Calculated properties

Calculations on calcium manganese chloride (Ca5Mn3Cl16) (Cm, monoclinic) with r²SCAN+U+rVV10 yield a NN Mn–Cl separation of 2.53 Å and a NN Ca–Cl separation of 2.69 Å. Calculations on CaRhAl (Pbcm) with DFT-r2SCAN yield a NN Rh–Al separation of 2.46 Å and a NN Ca–Rh separation of 2.94 Å.